Simulation summary

chromium(III) vanadate-III by Boltzmann equation in r²SCAN+U (remark: without scattering by spins) -> ratio of κph along the most conductive direction to that along the least conductive (300 K, Boltzmann equation, r²SCAN+U) 1.10, smallest principal value of the lattice thermal conductivity tensor at 300 K from the Boltzmann transport equation with r²SCAN+U 26.45 W m-1 K-1, r2SCAN+U BTE lattice thermal conductivity κ_lat at 300 K, averaged over x, y and z 28.24 W m-1 K-1, κl,avg at T = 300 K and grain size d = 50 nm from r²SCAN+U 11.9 W m-1 K-1